r2SCAN+U predicts that Mo8O21 in C2 has a maximum altermagnetic splitting ΔE_max of 0.48 eV, an average AM spin splitting of 0.111 eV and an energy by which the lowest altermagnetic ordering is favored over its best non-AM competitor of 0.7 meV per magnetic atom.
DFT (r2SCAN) gives tetragonal Ge1 Mn1 O4 in #109 a maximum altermagnetic splitting ΔE_max of 0.38 eV, an average AM spin splitting of 0.079 eV and an energy by which the lowest altermagnetic ordering is favored over its best non-AM competitor of 0.0 meV per magnetic atom.